{"formula": "ZrTeFI", "sg": "R3m", "xc": "HISS", "electron effective mass [m_e]": 0.96}
{"formula": "Na2LaCeSe4", "sg": "P2/m, #10", "xc": "r²SCAN+rVV10 shifted to the HSE06 gap", "refractive index in the long-wavelength limit": 2.17, "ε_inf": 4.72, "refractive index n (λ = 589 nm)": 2.25, "static electronic birefringence": 0.108, "589 nm birefringence": 0.126, "Vd": 20}
{"formula": "Mg2MnNbO6", "sg": "P1", "xc": "r²SCAN+U", "electron effective mass along a direction 5° from [101] [m_e]": 6.0, "electron effective mass along a direction 7° from [10−1] [m_e]": 8.4}
{"formula": "C11H12FIN4O3", "sg": "P1, #1", "xc": "r²SCAN+rVV10", "average Bader volume per C atom [Å^3]": 7.7, "average Bader volume per H atom [Å^3]": 5.2, "average Bader volume per O atom [Å^3]": 16.0, "average Bader volume per N atom [Å^3]": 14.9, "average Bader volume per I atom [Å^3]": 39.9, "average Bader volume per F atom [Å^3]": 14.1}
{"formula": "La3UO6Cl3", "sg": "P6_3/m, #176", "xc": "r²SCAN", "root-mean-square displacement of La along one axis at 0 K [Å]": 0.035, "root-mean-square displacement of U along one axis at 0 K [Å]": 0.027, "root-mean-square displacement of O along one axis at 0 K [Å]": 0.059, "root-mean-square displacement of Cl along one axis at 0 K [Å]": 0.058}
{"formula": "Pd3Pt5", "sg": "R-3m, #166", "xc": "r²SCAN", "elastic constant C11 [GPa]": 342, "elastic constant C12 [GPa]": 187, "elastic constant C13 [GPa]": 178, "elastic constant C33 [GPa]": 348, "elastic constant C44 [GPa]": 53.5, "elastic constant C14 [GPa]": 18.6}
{"formula": "Sr5Ge7", "sg": "P-62m, #189", "xc": "r²SCAN", "V/N [A^3/atom]": 27.4}
{"formula": "Ag2Al", "sg": "Cmcm, #63", "xc": "HSE", "V/N [A^3/atom]": 16.7}
{"formula": "Mg2Cu3In", "sg": "P6_3/mmc, #194", "xc": "r²SCAN", "EFG Vzz (Mg) [×10²¹ V/m²]": -0.26, "EFG asymmetry parameter η at the Mg site": 0.00, "magnitude of e²qQ/h at the Mg site [MHz]": 1.25, "frequency of the uppermost Mg NQR line [MHz]": 0.375, "EFG Vzz (Cu) [×10²¹ V/m²]": -3.79, "EFG asymmetry parameter η at the Cu site": 0.36}
{"formula": "Pt4NiCu5", "sg": "P4/mmm, #123", "case": "under biaxial strain of -1% in the (001) plane", "xc": "TM", "remark": "doubtful", "electronic density of states near the Fermi level (within about 0.2 eV) [states/eV per atom]": 0.958, "spin polarisation in the vicinity of the Fermi level [%]": -22.72, "largest local magnetic moment (spin contribution) [μB]": 0.356}
{"formula": "InPuF6", "sg": "Fm-3m, #225", "xc": "r²SCAN", "total magnetic moment per atom [Bohr magnetons per atom]": 0.62}
{"formula": "cuprite (Cu2O)", "case": "H–N defect pair (H_i–N_O)", "xc": "HSE", "remark": "the host may rearrange around H_i(-1)", "binding energy of the complex (positive means attraction) for Fermi level at the conduction band minimum [eV]": 0.08}